Computed values

Calculations on tetragonal TaNi6Sb (space group P4/mmm, no. 123) with MACE-MPA-0 (machine-learned potential) yield a unit-cell volume of 101.7 Å³, a number of formula units Z of 1 and a volume per atom of 12.71 Å³.